Simulation summary

Calculations on B1 PbS with r²SCAN yield a unit cell volume of 213.8 Å³ and a number of atoms in the cell of 8.
With PBEsol+D3(BJ), we obtain for AgAlSnSe4 (silver aluminum tin selenide) (I-4) a unit cell volume (Z = 2) of 347.4 Å³.
Calculations on HgTe (F-43m) with MS2 yield a unit cell volume (Z = 4) of 274.3 Å³ and a volume per atom of 34.29 Å³.
With GGA-PBEsol, we obtain for KGa intermetallic (Pnma) a unit cell volume of 281.2 Å³, a number of atoms in the cell of 8 and a volume per atom of 35.15 Å³.
With GGA-PBE, we obtain for Ni3GeSi2 (Pmmn) a unit cell volume (12 atoms) of 147.5 Å³ and a volume per atom of 12.29 Å³.
Calculations on CdAl intermetallic (R-3m) with LDA yield a unit cell volume (hexagonal axes, 6 atoms) of 111.4 Å³ and a volume per atom of 18.56 Å³.
Calculations on Na3BiCd2O6 (sodium bismuth cadmium oxide) (C2/m) with r²SCAN yield a unit cell volume of 312.5 Å³ and a number of atoms in the cell of 24.
With GGA-PBEsol, we obtain for Hf5Te6Se2 (C2/m) a unit cell volume (26 atoms) of 696.5 Å³ and a volume per atom of 26.79 Å³.
With PET-MAD-S 1.6 (machine-learned potential), we obtain for Sr2SnS4 (Ama2) a unit cell volume (28 atoms) of 762.2 Å³ and a volume per atom of 27.22 Å³.
With MACE-MPA-0 (machine-learned potential), we obtain for NbAgNi4 intermetallic (F-43m) a unit cell volume (Z = 4) of 310.7 Å³ and a volume per atom of 12.95 Å³.
With r²SCAN, we obtain for CoGaGe (cobalt gallium germanide) (Pnma) a unit cell volume of 172.4 Å³ and a number of atoms in the cell of 12.
Calculations on zinc blende SiC with SCAN yield a unit cell volume (8 atoms) of 82.39 Å³ and a volume per atom of 10.30 Å³.